DFT results

Crystal; Space group; Theory; Result
Na3NpSb2Se6; C2/m, no. 12; r2SCAN+rVV10 shifted to the HSE06 gap; "refractive index at 589 nm normal to the ab plane 3.04; index of refraction for b-polarized light (589 nm) 3.44; index of refraction along a at a wavelength of 589 nm 3.44"
Na9CeSi4S12; C2, no. 5; r2SCAN shifted to the HSE06 gap; "index of refraction for 589 nm light polarized perpendicular to the bc-plane 1.91; refractive index at 589 nm for light polarized along c 1.98; index of refraction for b-polarized light (589 nm) 1.98"
Na2TmSbSe4; P2/m; r2SCAN+rVV10 shifted to the HSE06 gap; "refractive index at 589 nm for light polarized nearly perpendicular to the ab plane 2.97; index of refraction for b-polarized light (589 nm) 3.47; refractive index at 589 nm in a direction 7° from the a axis 3.53"
LaIn2AlSe6; C2/c, no. 15; r2SCAN+rVV10 shifted to the HSE06 gap; "refractive index at 589 nm at 22° to the c axis 2.89; index of refraction for b-polarized light (589 nm) 2.91; refractive index at 589 nm in a direction 46° from the a axis 3.06"
BaCa2PtO5; Immm; r2SCAN shifted to the HSE06 gap; "index of refraction along a at a wavelength of 589 nm 2.20; index of refraction for b-polarized light (589 nm) 2.15; refractive index at 589 nm for light polarized along c 2.24"
SrPa2S6; P-31m; r2SCAN+rVV10 shifted to the HSE06 gap; "refractive index perpendicular to the c axis at 589 nm 2.68; refractive index at 589 nm for light polarized along c 2.40"
Ba5P2O2; Fmmm, no. 69; r2SCAN+rVV10 shifted to the HSE06 gap; "index of refraction along a at a wavelength of 589 nm 2.94; index of refraction for b-polarized light (589 nm) 3.07; refractive index at 589 nm for light polarized along c 2.54"
Bi3IrS6; P2_1/m, no. 11; r2SCAN+rVV10 shifted to the HSE06 gap; "refractive index at 589 nm in a direction 24° from the a axis 3.51; refractive index at 589 nm at 11° to the c axis 3.81; index of refraction for b-polarized light (589 nm) 4.04"